compound; symmetry; case; method; net magnetic moment of the simulation cell (spin only) [Bohr magnetons]; maximum site-projected spin moment [Bohr magnetons]
Mn2O8Sn3; #12; P incorporated on the O sublattice (next to 3 Sn), substituted fraction x = 1/16; r2SCAN+rVV10; 19; 4.289